Simulation summary

We ran MS1 on PrMn2SiGe [Cmcm] (remark: doubtful; another spin order may be lower) and found that its total spin moment is 6.08 μB/formula unit.

We ran DFT (r2SCAN) on RbCuI2 [I-4m2] and found that its total spin moment is 0.00 μB/formula unit.

We ran DFT (r2SCAN) on IrBeSi [Pnma] and found that its total spin moment is 0.00 μB/formula unit.

When Co2Pt2Ni3 [C2/m] is calculated with HSE03 (remark: doubtful: it relaxed to a cell whose proportions differ from the given one's by over 8%), the total spin moment is 7.56 μB/formula unit.

We ran DFT (r2SCAN) on hafnium dioxide (HfO2) [C2/m] and found that its total spin moment is 0.00 μB/formula unit.

When NaBaCeCl6 [P-31c] is calculated with r2SCAN+U, the total spin moment is 1.00 μB/formula unit.

When Mg4N2S [Fd-3m] is calculated with r2SCAN+rVV10, the total spin moment is 0.00 μB/formula unit.

When Sr16V12O39 [P1] is calculated with r2SCAN+U (remark: the magnetic order is undecided), the total spin moment is 2.00 μB/formula unit.

We ran DFT (r2SCAN) on Ti11Rh4Pd9 [Cmmm] and found that its total spin moment is 0.00 μB/formula unit.

When Mn2NbN3 [Cmc21] is calculated with DFT (r2SCAN), the total spin moment is 0.00 μB/formula unit.

When LuNi4As2 [P42/mnm] is calculated with DFT (r2SCAN), the total spin moment is 0.00 μB/formula unit.

When Sr3PbCu2O6 [C2] is calculated with vdW-DF-cx, the total spin moment is 0.00 μB/formula unit.

When Cd3GaCr8AsS15 [Pm] is calculated with DFT (r2SCAN), the total spin moment is 24.00 μB/formula unit.

We ran rev-vdW-DF2 on Sr2BiAlO6 [R-3] and found that its total spin moment is 0.00 μB/formula unit.

When MgMn4S6 [R-3] is calculated with DFT (PBE), the total spin moment is 0.39 μB/formula unit.

When Mn2FeAl3 [P4/mmm] is calculated with PBEsol+SOC, the total spin moment is 4.16 μB/formula unit.

When Ca5Al2As6 [Pbam] is calculated with r2SCAN+rVV10, the total spin moment is 0.00 μB/formula unit.

We ran r2SCAN+rVV10 on InAlS3 [P61] and found that its total spin moment is 0.00 μB/formula unit.

When Pb2HfO6 [P42/mnm] is calculated with DFT (r2SCAN), the total spin moment is 0.00 μB/formula unit.

When MnPtS4 [P-1] is calculated with PBE0, the total spin moment is 0.00 μB/formula unit.

When magnesium tellurite (MgTeO3) [R-3] is calculated with vdW-DF3-opt2, the total spin moment is 0.00 μB/formula unit.

We ran DFT (r2SCAN) on indium digermanate (In2Ge2O7) [Fd-3m] and found that its total spin moment is 0.00 μB/formula unit.

We ran WC on CdMnS2 [P3m1] (remark: not the ground state) and found that its total spin moment is 5.0 μB/formula unit.

We ran hybrid DFT (HSE06) on Nd2CoO4 [I4/mmm] (remark: other calculations of this phase find no net moment) and found that its total spin moment is 9.00 μB/formula unit.